{"compound": "Ca₂Ag₂Au₁₅", "space_group": "No. 166", "method": "r²SCAN", "permittivity at 633 nm (ε1)": -13, "permittivity at 633 nm (ε2)": 7.3}
{"compound": "Y₂Pt₄Al₃Sn", "space_group": "No. 115", "method": "r²SCAN", "permittivity at 633 nm (ε1)": -5.5, "permittivity at 633 nm (ε2)": 13}
{"compound": "La₂Pd₃Cu₂", "space_group": "No. 63", "method": "r²SCAN", "permittivity at 633 nm (ε1)": -0.80, "permittivity at 633 nm (ε2)": 16}
{"compound": "NpIr₂B₂C", "space_group": "No. 139", "method": "r²SCAN", "permittivity at 633 nm (ε1)": 3.6, "permittivity at 633 nm (ε2)": 19}
{"compound": "Zr₆ZnTe₂", "space_group": "No. 189", "method": "r²SCAN", "permittivity at 633 nm (ε1)": 1.1, "permittivity at 633 nm (ε2)": 22}
{"compound": "CoPd₃Al₆", "space_group": "No. 156", "method": "r²SCAN", "permittivity at 633 nm (ε1)": 0.41, "permittivity at 633 nm (ε2)": 13}
{"compound": "CaInGaBi", "space_group": "No. 47", "method": "r2SCAN+rVV10", "permittivity at 633 nm (ε1)": -18, "permittivity at 633 nm (ε2)": 20}
{"compound": "BaPdCuIn", "space_group": "R3m", "method": "r²SCAN", "permittivity at 633 nm (ε1)": -3.0, "permittivity at 633 nm (ε2)": 7.0}
{"compound": "Sr₂Pt₂Si", "space_group": "No. 15", "method": "r²SCAN", "permittivity at 633 nm (ε1)": 1.8, "permittivity at 633 nm (ε2)": 15}
{"compound": "Ti₃NbGa₂", "space_group": "No. 123", "method": "r²SCAN", "permittivity at 633 nm (ε1)": 0.81, "permittivity at 633 nm (ε2)": 28}
{"compound": "Sc₄RhPt₃", "space_group": "No. 123", "method": "r²SCAN", "permittivity at 633 nm (ε1)": -7.5, "permittivity at 633 nm (ε2)": 7.4}
{"compound": "RhPtAgIn", "space_group": "F-43m", "method": "r²SCAN", "permittivity at 633 nm (ε1)": -2.7, "permittivity at 633 nm (ε2)": 18}
{"compound": "Au₄GeBi₅", "space_group": "No. 12", "method": "r2SCAN+rVV10", "permittivity at 633 nm (ε1)": -19, "permittivity at 633 nm (ε2)": 22}
{"compound": "TbZn₂", "space_group": "No. 74", "method": "r²SCAN", "permittivity at 633 nm (ε1)": -6.6, "permittivity at 633 nm (ε2)": 14}
{"compound": "V₅MoAl₂", "space_group": "No. 139", "method": "r²SCAN", "permittivity at 633 nm (ε1)": -1.2, "permittivity at 633 nm (ε2)": 37}
{"compound": "Ce₂CoRu", "space_group": "No. 59", "method": "r²SCAN", "permittivity at 633 nm (ε1)": -2.0, "permittivity at 633 nm (ε2)": 24}
{"compound": "HfNiIr", "space_group": "No. 194", "method": "r²SCAN", "permittivity at 633 nm (ε1)": 3.8, "permittivity at 633 nm (ε2)": 22}
{"compound": "YbGa", "space_group": "No. 221", "method": "r²SCAN", "permittivity at 633 nm (ε1)": 1.5, "permittivity at 633 nm (ε2)": 17}
{"compound": "Sr₂Pt₄ZnAl₃", "space_group": "No. 115", "method": "r²SCAN", "permittivity at 633 nm (ε1)": -11, "permittivity at 633 nm (ε2)": 16}
{"compound": "PdInTe₄", "space_group": "No. 12", "method": "r2SCAN+rVV10", "permittivity at 633 nm (ε1)": -12, "permittivity at 633 nm (ε2)": 19}
{"compound": "Ba₂RhIn", "space_group": "No. 38", "method": "r²SCAN", "permittivity at 633 nm (ε1)": -1.5, "permittivity at 633 nm (ε2)": 15}
{"compound": "KGaSb", "space_group": "No. 59", "method": "r2SCAN+rVV10", "permittivity at 633 nm (ε1)": 7.9, "permittivity at 633 nm (ε2)": 15}
{"compound": "Sc₆Ni₅Pt", "space_group": "No. 65", "method": "r²SCAN", "permittivity at 633 nm (ε1)": -1.4, "permittivity at 633 nm (ε2)": 6.7}
{"compound": "Zr₅NbRu₄", "space_group": "No. 123", "method": "r²SCAN", "permittivity at 633 nm (ε1)": 1.5, "permittivity at 633 nm (ε2)": 25}
{"compound": "HfTa₂Mo₃", "space_group": "No. 123", "method": "r²SCAN", "permittivity at 633 nm (ε1)": -3.7, "permittivity at 633 nm (ε2)": 14}
{"compound": "HfTa2Sb", "space_group": "Cmcm", "method": "r²SCAN", "permittivity at 633 nm (ε1)": 1.4, "permittivity at 633 nm (ε2)": 19}
{"compound": "MnFeRuSi", "space_group": "No. 216", "method": "r²SCAN", "permittivity at 633 nm (ε1)": 12, "permittivity at 633 nm (ε2)": 23}
{"compound": "Er₄PdGa₁₂", "space_group": "No. 229", "method": "r²SCAN", "permittivity at 633 nm (ε1)": -5.6, "permittivity at 633 nm (ε2)": 28}
{"compound": "Ba2CaAg3Bi4", "space_group": "P-4m2", "method": "r2SCAN+rVV10", "permittivity at 633 nm (ε1)": 9.3, "permittivity at 633 nm (ε2)": 14}
{"compound": "Sr₂Ca₂Ni₃C₅", "space_group": "No. 12", "method": "r²SCAN", "permittivity at 633 nm (ε1)": 4.2, "permittivity at 633 nm (ε2)": 7.9}
{"compound": "Sr2MgZn3Si4", "space_group": "P-4m2", "method": "r²SCAN", "permittivity at 633 nm (ε1)": 11, "permittivity at 633 nm (ε2)": 15}
{"compound": "ScNiZn₂", "space_group": "No. 216", "method": "r²SCAN", "permittivity at 633 nm (ε1)": -9.1, "permittivity at 633 nm (ε2)": 14}